Calculated properties

| crystal | space group | method | result |
|---|---|---|---|
| ZnY5 | P4/mmm, tetragonal | DFT (r2SCAN) | single-crystal elastic constant C11 85.5 GPa; single-crystal elastic constant C12 14.4 GPa; single-crystal elastic constant C13 34.0 GPa; single-crystal elastic constant C33 66.4 GPa; single-crystal elastic constant C44 39.6 GPa; single-crystal elastic constant C66 17.7 GPa |
| PtPd2Ba8 | C2/m, monoclinic | DFT (r2SCAN) | single-crystal elastic constant C44 6.9 GPa; single-crystal elastic constant C55 9.6 GPa; single-crystal elastic constant C66 13.2 GPa; single-crystal elastic constant C15 -3.9 GPa; single-crystal elastic constant C35 1.3 GPa |